{"compound": "CdBeSSe", "space_group": "P3m1, #156", "method": "PBE+D3(BJ)", "cell volume [Å³]": 81.93, "number of formula units Z": 1}
{"compound": "CePdGe", "space_group": "P63/mmc", "method": "r²SCAN", "cell volume (Z = 2) [Å³]": 130.6}
{"compound": "SrPdIn", "space_group": "P-6m2", "method": "SevenNet-l3i5 (machine-learned potential)", "remark": "doubtful: it relaxed to a cell whose proportions differ from the given one's by over 8%", "cell volume [Å³]": 80.31, "number of atoms in the cell": 3}
{"compound": "Er₃Tl", "space_group": "Pm3̄m, #221", "method": "r²SCAN", "cell volume (4 atoms) [Å³]": 109.3, "volume per atom [Å³]": 27.32}